rhombohedral C6H12PON3 [R3m]; r2SCAN+rVV10 shifted to the HSE06 gap; static refractive index n(0) 1.70; electronic part of the relative permittivity (εel) 2.89; refractive index at 589 nm 1.72; long-wavelength birefringence 0.066; birefringence at 589 nm 0.069; reciprocal dispersive power 59
tetragonal Ni4Hf3As4 [I-42m]; r2SCAN shifted to the HSE06 gap; static refractive index n(0) 4.06; electronic part of the relative permittivity (εel) 16.5; refractive index at 589 nm 4.31; long-wavelength birefringence 0.051; birefringence at 589 nm 0.135; optical absorption edge at 1 μm⁻¹ (direct transitions only) 1.21 eV
TlYTe2 [R-3m]; r2SCAN+rVV10 shifted to the HSE06 gap; static refractive index n(0) 2.95; electronic part of the relative permittivity (εel) 8.68; refractive index at 589 nm 3.37; long-wavelength birefringence 0.082; birefringence at 589 nm 0.090; optical absorption edge at 1 μm⁻¹ (direct transitions only) 2.51 eV
Bi2SnS4 [R-3m]; r2SCAN+rVV10 shifted to the HSE06 gap; static refractive index n(0) 3.89; electronic part of the relative permittivity (εel) 15.1; refractive index at 589 nm 4.69; long-wavelength birefringence 0.195; birefringence at 589 nm 0.762; optical absorption edge at 1 μm⁻¹ (direct transitions only) 1.37 eV
orthorhombic La3SiN4F [Pnma]; r2SCAN shifted to the HSE06 gap; static refractive index n(0) 2.45; electronic part of the relative permittivity (εel) 5.99; refractive index at 589 nm 2.56; long-wavelength birefringence 0.079; birefringence at 589 nm 0.089; reciprocal dispersive power 16
langbeinite-type Mo3Ni2Cs2O12; r2SCAN+U shifted to the HSE06 gap; static refractive index n(0) 1.94; electronic part of the relative permittivity (εel) 3.76; refractive index at 589 nm 1.98; reciprocal dispersive power 29; optical absorption edge at 1 μm⁻¹ (direct transitions only) 5.14 eV; calculated absorption edge offset above Eg 0.05 eV
Ba2TiO3(TeO3) [R3]; r2SCAN shifted to the HSE06 gap; static refractive index n(0) 2.17; electronic part of the relative permittivity (εel) 4.70; refractive index at 589 nm 2.25; long-wavelength birefringence 0.123; birefringence at 589 nm 0.145; reciprocal dispersive power 20
monoclinic Bi6ZnO16S2 [C2]; r2SCAN shifted to the HSE06 gap; static refractive index n(0) 2.07; electronic part of the relative permittivity (εel) 4.27; refractive index at 589 nm 2.12; long-wavelength birefringence 0.105; birefringence at 589 nm 0.117; reciprocal dispersive power 29
rhombohedral Zn4KAs3 [R-3m]; r2SCAN shifted to the HSE06 gap; static refractive index n(0) 3.32; electronic part of the relative permittivity (εel) 11.0; refractive index at 589 nm 4.08; long-wavelength birefringence 0.300; birefringence at 589 nm 0.380; optical absorption edge at 1 μm⁻¹ (direct transitions only) 1.52 eV
monoclinic C5H6ClN3O3 [P21/c]; r2SCAN+rVV10 shifted to the HSE06 gap; static refractive index n(0) 1.78; electronic part of the relative permittivity (εel) 3.18; refractive index at 589 nm 1.84; long-wavelength birefringence 0.488; birefringence at 589 nm 0.557; reciprocal dispersive power 19
PbFCl-type zirconium oxysulfide; r2SCAN shifted to the HSE06 gap; static refractive index n(0) 2.94; electronic part of the relative permittivity (εel) 8.64; refractive index at 589 nm 3.20; long-wavelength birefringence 0.046; birefringence at 589 nm 0.106; optical absorption edge at 1 μm⁻¹ (direct transitions only) 2.44 eV
scheelite-type neodymium arsenate; r2SCAN shifted to the HSE06 gap; static refractive index n(0) 1.87; electronic part of the relative permittivity (εel) 3.50; refractive index at 589 nm 1.90; long-wavelength birefringence 0.020; birefringence at 589 nm 0.021; reciprocal dispersive power 54
RbAgCdBr4 [P21/m]; r2SCAN+rVV10 shifted to the HSE06 gap; static refractive index n(0) 1.86; electronic part of the relative permittivity (εel) 3.47; refractive index at 589 nm 1.91; long-wavelength birefringence 0.048; birefringence at 589 nm 0.048; reciprocal dispersive power 25
Cs2V5O13 [I4mm]; r2SCAN+U shifted to the HSE06 gap; static refractive index n(0) 1.95; electronic part of the relative permittivity (εel) 3.80; refractive index at 589 nm 2.08; long-wavelength birefringence 0.074; birefringence at 589 nm 0.005; optical absorption edge at 1 μm⁻¹ (direct transitions only) 2.62 eV
trigonal Mg2SrN2 [P-3m1]; r2SCAN shifted to the HSE06 gap; static refractive index n(0) 2.24; electronic part of the relative permittivity (εel) 5.02; refractive index at 589 nm 2.37; long-wavelength birefringence 0.075; birefringence at 589 nm 0.089; reciprocal dispersive power 11
tetragonal MnRb3H5 [I4/mcm]; r2SCAN shifted to the HSE06 gap; static refractive index n(0) 1.66; electronic part of the relative permittivity (εel) 2.76; refractive index at 589 nm 1.71; long-wavelength birefringence 0.010; birefringence at 589 nm 0.009; reciprocal dispersive power 20
tetragonal Cs5IBr4 [I4/mmm]; r2SCAN shifted to the HSE06 gap + SOC; static refractive index n(0) 1.64; electronic part of the relative permittivity (εel) 2.68; refractive index at 589 nm 1.67; long-wavelength birefringence 0.000; birefringence at 589 nm 0.000; reciprocal dispersive power 33
monoclinic Ag3IO6 [C2/m]; r2SCAN shifted to the HSE06 gap; static refractive index n(0) 4.02; electronic part of the relative permittivity (εel) 16.2; long-wavelength birefringence 3.217; birefringence at 589 nm 1.034; optical absorption edge at 1 μm⁻¹ (direct transitions only) 0.96 eV
monoclinic SrLi2Br4 [C2/m]; r2SCAN+rVV10 shifted to the HSE06 gap; static refractive index n(0) 1.70; electronic part of the relative permittivity (εel) 2.89; refractive index at 589 nm 1.73; long-wavelength birefringence 0.022; birefringence at 589 nm 0.023; reciprocal dispersive power 37
Na3TeF [Pm-3m]; r2SCAN shifted to the HSE06 gap; static refractive index n(0) 1.98; electronic part of the relative permittivity (εel) 3.93; refractive index at 589 nm 2.08; reciprocal dispersive power 14; optical absorption edge at 1 μm⁻¹ (direct transitions only) 3.51 eV; calculated absorption edge offset above Eg 0.31 eV
monoclinic RhLa2SrO6 [P21/c]; r2SCAN shifted to the HSE06 gap; static refractive index n(0) 2.28; electronic part of the relative permittivity (εel) 5.20; refractive index at 589 nm 2.36; long-wavelength birefringence 0.090; birefringence at 589 nm 0.542; optical absorption edge at 1 μm⁻¹ (direct transitions only) 1.88 eV
tetragonal AlPt2Zr2Sb [I-42d]; r2SCAN shifted to the HSE06 gap; static refractive index n(0) 3.92; electronic part of the relative permittivity (εel) 15.4; refractive index at 589 nm 5.22; long-wavelength birefringence 0.019; birefringence at 589 nm 0.068; optical absorption edge at 1 μm⁻¹ (direct transitions only) 1.57 eV
monoclinic Zn3Na2F8 [C2/m]; r2SCAN shifted to the HSE06 gap; static refractive index n(0) 1.41; electronic part of the relative permittivity (εel) 2.00; refractive index at 589 nm 1.42; long-wavelength birefringence 0.018; birefringence at 589 nm 0.019; reciprocal dispersive power 90
tetragonal NiAg2Sr2O2Se2 [I4/mmm]; r2SCAN shifted to the HSE06 gap; static refractive index n(0) 2.55; electronic part of the relative permittivity (εel) 6.51; refractive index at 589 nm 2.85; long-wavelength birefringence 0.304; birefringence at 589 nm 0.781; optical absorption edge at 1 μm⁻¹ (direct transitions only) 1.81 eV
orthorhombic alumina [Cmc21]; r2SCAN shifted to the HSE06 gap; static refractive index n(0) 1.53; electronic part of the relative permittivity (εel) 2.35; refractive index at 589 nm 1.54; long-wavelength birefringence 0.015; birefringence at 589 nm 0.015; reciprocal dispersive power 68; vs expt.: Al2O3 (phase not stated): refractive index 1.77 (approximate), electronic permittivity 3.1 (from n squared), size of the birefringence 0.008
orthorhombic PbAg2GeS4 [Ama2]; r2SCAN shifted to the HSE06 gap; static refractive index n(0) 2.71; electronic part of the relative permittivity (εel) 7.37; refractive index at 589 nm 2.99; long-wavelength birefringence 0.054; birefringence at 589 nm 0.078; optical absorption edge at 1 μm⁻¹ (direct transitions only) 2.43 eV
triclinic InRbAs2O7 [P-1]; r2SCAN shifted to the HSE06 gap; static refractive index n(0) 1.68; electronic part of the relative permittivity (εel) 2.84; refractive index at 589 nm 1.71; long-wavelength birefringence 0.010; birefringence at 589 nm 0.010; reciprocal dispersive power 47
hexagonal Li3Sb [P63/mmc]; r2SCAN shifted to the HSE06 gap; static refractive index n(0) 2.73; electronic part of the relative permittivity (εel) 7.45; refractive index at 589 nm 3.18; long-wavelength birefringence 0.017; birefringence at 589 nm 0.009; optical absorption edge at 1 μm⁻¹ (direct transitions only) 2.43 eV
Sr3SbCl3 [Pm-3m]; r2SCAN+rVV10 shifted to the HSE06 gap; static refractive index n(0) 2.01; electronic part of the relative permittivity (εel) 4.06; refractive index at 589 nm 2.22; optical absorption edge at 1 μm⁻¹ (direct transitions only) 2.41 eV; calculated absorption edge offset above Eg 0.00 eV; optical absorption edge at 10 μm⁻¹ (direct transitions only) 2.79 eV
cubic ZrRu2Si [Fm-3m]; r2SCAN shifted to the HSE06 gap; static refractive index n(0) 4.78; electronic part of the relative permittivity (εel) 22.9; refractive index at 589 nm 5.51; optical absorption edge at 1 μm⁻¹ (direct transitions only) 1.01 eV; calculated absorption edge offset above Eg 0.08 eV; optical absorption edge at 10 μm⁻¹ (direct transitions only) 1.52 eV
monoclinic Cu2Nd4O7 [C2/m]; r2SCAN shifted to the HSE06 gap; static refractive index n(0) 2.13; electronic part of the relative permittivity (εel) 4.56; refractive index at 589 nm 2.20; long-wavelength birefringence 0.078; birefringence at 589 nm 0.098; reciprocal dispersive power 21
Na2CoTiF8 [Cmmm]; r2SCAN+U shifted to the HSE06 gap; static refractive index n(0) 1.50; electronic part of the relative permittivity (εel) 2.26; refractive index at 589 nm 1.52; long-wavelength birefringence 0.062; birefringence at 589 nm 0.074; reciprocal dispersive power 36